With PBE0, we obtain for interstitial O next to interstitial O in beta-Ga2O3 (C2/m) a complex binding energy ((O_{i}-O_{i})•• from O_{i}• + O_{i}•, positive if bound) of 0.02 eV, a complex binding energy ((O_{i}-O_{i})× from O_{i}× + O_{i}×, positive if bound) of 0.25 eV and a complex binding energy ((O_{i}-O_{i})′′ from O_{i}′′ + O_{i}×, positive if bound) of 1.06 eV. Calculations on carbon on the aluminum site neighboring fluorine on the oxygen site (CAl–FO) in alpha-aluminium oxide with HSE06 (remark: C_Al–F_O(-4) can rearrange into a lower defect; C_Al–F_O(-4) has rearranged away from the named sites; C_Al–F_O(-4) may not be converged; C_Al–F_O can rearrange into a lower defect; the host may rearrange around C_Al(-3)) yield a complex binding energy ((C_{Al}-F_{O})′′′′ from C_{Al}′′′ + F_{O}′, positive if bound) of 5.60 eV. Calculations on sulfur on the oxygen site neighboring sulfur on the oxygen site (SO–SO) in monoclinic hafnium dioxide with HSE06 (remark: the host may rearrange around S_O–S_O(+8); S_O–S_O(+8) may not be converged; S_O(+8) may not be converged; a level of S_O–S_O may be missing) yield a complex binding energy (Fermi level at the host's own trapped hole's level, positive if bound) of -6.44 eV. Calculations on nitrogen on the oxygen site neighboring fluorine at an interstitial site (N_{O}–F_{i}) in monoclinic zirconium oxide with HSE06 (remark: N_O–F_i(+4) can rearrange into a lower defect; the host may rearrange around N_O–F_i(+4); N_O–F_i can rearrange into a lower defect; the host may rearrange around F_i(0); F_i can rearrange into a lower defect) yield a complex binding energy ((N_{O}-F_{i})•••• from N_{O}•••• + F_{i}×, positive if bound) of 1.88 eV. With HSE06, we obtain for B on Si's site next to interstitial Ni in diamond cubic Si (Fd-3m) a complex binding energy ((B_{Si}-Ni_{i})× from B_{Si}′ + Ni_{i}× + h⁺, positive if bound) of 0.62 eV and a complex binding energy ((B_{Si}-Ni_{i})′ from B_{Si}′ + Ni_{i}×, positive if bound) of 0.09 eV. Calculations on nitrogen on the oxygen site neighboring a vacant oxygen site (NO–VO) in hexagonal lanthanum(III) oxide with HSE06 (remark: the host may rearrange around N_O–v_O(+8); N_O–v_O(+8) may not be converged; N_O(+6) may not be converged; a level of N_O–v_O may be missing) yield a complex binding energy ((N_{O}-Vac_{O})•••••••• from N_{O}•••••• + Vac_{O}••, positive if bound) of -0.64 eV.